{"formula": "RhLa3Se2", "sg": "#139", "xc": "HSE", "computed band gap [eV]": 0.00}
{"formula": "AuTlTe2", "sg": "#63", "xc": "HSE", "volume per atom [A^3/atom]": 39.5}
{"formula": "CuMoNbZr", "sg": "#216", "xc": "MACE-MPA-0 (machine-learned potential)", "volume per atom [A^3/atom]": 16.9}
{"formula": "Tc3GdBa4O12", "sg": "#12", "case": "155Gd Mössbauer parameters", "xc": "r²SCAN", "Gd Mössbauer isomer shift with respect to a source in SmPd3 [mm/s]": 0.46, "signed quadrupole coupling constant (QCC) of Gd [mm/s]": -1.31, "main component Vzz of the EFG tensor at Gd [×10²¹ V/m²]": -2.98, "Gd-site field-gradient asymmetry parameter": 0.60}
{"formula": "TcCeBaN4", "sg": "#11", "xc": "HSE", "largest sphere-integrated Ce moment magnitude [μ_B]": 0.93}
{"formula": "MoW2Ta3", "sg": "#65", "case": "+0.5% isotropic strain within the (100) plane", "xc": "GGA-PBEsol", "computed band gap [eV]": 0.00}
{"formula": "Al5Fe", "sg": "#51", "xc": "MACE-MPA-0 (machine-learned potential)", "volume per atom [A^3/atom]": 15.1}
{"formula": "emplectite (CuBiS2)", "case": "temperature: 600, bands: hse06, carriers: electrons, doping: 19", "xc": "r²SCAN's bands fitted to HSE06's (with spin-orbit coupling)", "HSE06+SOC band gap of the bands used [eV]": 1.08}